crystal, space group, method, remark, result
PtMn, "P4/mmm, #123", SevenNet-l3i5 (machine-learned potential), not the ground state, cell volume V 30.43 Å³; number of formula units Z 1
Sc2ZrN2, "R-3m, #166", r2SCAN, -, volume of the conventional unit cell (hexagonal axes) 216.9 Å³; number of atoms in the cell 15; volume per atom 14.46 Å³
CaBePH, "P3m1, #156", PBEsol+D3(BJ), -, volume of the conventional unit cell 50.37 Å³; number of formula units Z 1; volume per atom 12.59 Å³
Fe5Sb4, "I4/m, #87", SevenNet-l3i5 (machine-learned potential), doubtful: it relaxed to a cell whose proportions differ from the given one's by over 8%, unit cell volume 310.1 Å³; number of atoms in the cell 18
CsLiMgO2, "C2/m, #12", MACE-MPA-0 (machine-learned potential), -, volume of the unit cell (20 atoms) 322.2 Å³
Ta2WCN2, "P-6m2, #187", r2SCAN, -, cell volume 64.68 Å³; number of formula units Z 1; volume per atom 10.78 Å³
MnNiSi4, "P4/mmm, #123", MACE-MPA-0 (machine-learned potential), -, unit-cell volume (Z = 1) 78.11 Å³
GeTiO4, Pmmm, MACE-MPA-0 (machine-learned potential), -, unit cell volume 122.8 Å³; number of formula units Z 2; volume per atom 10.23 Å³
hcp rhodium, "P6_3/mmc, #194", MACE-MPA-0 (machine-learned potential), -, volume of the conventional unit cell (2 atoms) 28.13 Å³; volume per atom 14.06 Å³
HfZr3N4, "Cmmm, #65", PBE, -, unit cell volume 192.6 Å³; number of formula units Z 2
BiInSe3, R3m, vdW-DF-cx, -, unit-cell volume (hexagonal axes) 399.3 Å³; number of formula units Z 3; volume per atom 26.62 Å³
Rb3La2P3, "R-3m, #166", revPBE, -, unit-cell volume (hexagonal axes) 1151 Å³; number of formula units Z 3
Mg2ZrO4, "C2/m, #12", rigid-ion Morse (force field), -, conventional cell volume 177.1 Å³; number of formula units Z 2
YbAg2, "Fd-3m, #227", r2SCAN-L, -, cell volume V 519.4 Å³; number of atoms in the cell 24
barium nitride hydride, "R-3m, #166", r2SCAN+rVV10, -, unit cell volume (hexagonal axes) 552.0 Å³; number of atoms in the cell 24
GaSCl, P3m1, r2SCAN+D3(BJ), -, conventional cell volume (3 atoms) 69.91 Å³; volume per atom 23.30 Å³
NaAu2O4, I41/a, r2SCAN, -, volume of the unit cell (28 atoms) 382.5 Å³
TaAg2In, "P4mm, #99", HSE06, -, unit-cell volume (Z = 1) 73.73 Å³
Mo2SSe2Te, "P3m1, #156", MACE-MPA-0+D3(BJ) (machine-learned potential), -, unit cell volume 123.3 Å³; number of formula units Z 1
cubic ScPb2TaO6, -, vdW-DF-C09, -, volume of the conventional unit cell (40 atoms) 534.6 Å³
Ir2CuNi, "I-4m2, #119", r2SCAN, -, cell volume V (Z = 2) 101.3 Å³
Cd4Hg2SSe5, "P3m1, #156", Stillinger-Weber (force field), -, volume of the conventional unit cell 328.0 Å³; number of atoms in the cell 12
AgInSe2O8, "C2/m, #12", PBEsol, -, conventional cell volume 352.7 Å³; number of atoms in the cell 24
orthorhombic tridymite (SiO2), C2221, MACE-MPA-0 (machine-learned potential), -, cell volume (Z = 8) 379.3 Å³
NaLiMg2Al(PO4)3, "Iba2, #45", r2SCAN, -, volume of the unit cell (Z = 8) 1546 Å³
InAlO3, "P6_3/mmc, #194", PBE, -, unit cell volume (10 atoms) 112.4 Å³
NaAu2, P6/mmm, PBE+D3, -, unit cell volume 55.76 Å³; number of formula units Z 1
ordered Na0.5Li0.5InTe2, "I-4, #82", r2SCAN, -, cell volume (16 atoms) 577.3 Å³; volume per atom 36.08 Å³
TiMoCu, P4/nmm, SevenNet-l3i5 (machine-learned potential), -, conventional cell volume 89.23 Å³; number of atoms in the cell 6; volume per atom 14.87 Å³
TaRuCoGa, "P-42m, #111", MACE-MPA-0 (machine-learned potential), -, unit cell volume 224.5 Å³; number of atoms in the cell 16
MgCd2ZnS4, "P-42m, #111", AM05, -, volume of the conventional unit cell 183.1 Å³; number of formula units Z 1
Na2ZnH4, Pmn21, r2SCAN, -, cell volume V 200.8 Å³; number of formula units Z 2